{"formula": "NaCa2BiCl8", "sg": "P2/m, monoclinic", "xc": "r2SCAN+rVV10", "energy above hull [meV/atom]": 19, "cohesive energy [eV/atom]": 3.70, "density [g/cm³]": 3.00, "formation energy with spin-orbit coupling [eV/atom]": -2.116}
{"formula": "C30H28N2NiS4", "sg": "P-1, triclinic", "xc": "r2SCAN+rVV10", "electrons per atom (filled shells, C 2p)": 2.8, "band centre from the valence band top (filled shells, C 2p) [eV]": -5.65, "electrons per atom (filled shells, S 3p)": 4.3, "band centre from the valence band top (filled shells, S 3p) [eV]": -3.22}
{"formula": "Ba2IrCu", "sg": "Amm2, orthorhombic", "xc": "r2SCAN", "colour CIELAB (L*)": 72, "colour CIELAB (a*)": -2, "colour CIELAB (b*)": -5, "colour CIELAB (C*)": 5}
{"formula": "ordered BaSe0.25S0.75", "sg": "Cmmm, orthorhombic", "case": "S-site Cl, site 4e at 0.25 0.25 0", "xc": "HSE06", "remark": "further charges may be stable", "transition level above valence band (+1/0) [eV]": 2.96, "transition level below conduction band (+1/0) [eV]": 0.04}